Calculated properties

At the r2SCAN level, Na2ZnSn3 (Cm, no. 8) shows a formation energy per atom of -0.18 eV/atom.
At the r2SCAN level, Mg3Rh4Al (R-3m, no. 166) shows a G of 77.9 GPa, an elastic modulus of 199 GPa, a lateral contraction ratio ν of 0.28, a ρ of 7.44 g/cm^3, a bulk modulus (K) of 148 GPa and a universal anisotropy factor A_U of 0.05.
At the r2SCAN+U and HSE06 level, Co2ScSnO6 (R3, no. 146) shows an elastic stiffness constant C11 of 323 GPa, an elastic stiffness constant C12 of 153 GPa, an elastic stiffness constant C13 of 122 GPa, an elastic stiffness constant C33 of 256 GPa, an elastic stiffness constant C44 of 78.7 GPa and an elastic stiffness constant C14 of 3.2 GPa.
According to r2SCAN shifted to the HSE06 gap+SOC, LuBiO3 (R3c, no. 161) has a RI (long-wavelength limit) of 2.20, a high-frequency dielectric constant of 4.85, a RI at 589 nm of 2.30, an optical birefringence (λ → ∞) of 0.036, an optical birefringence at 589 nm of 0.049 and a V_d of 17.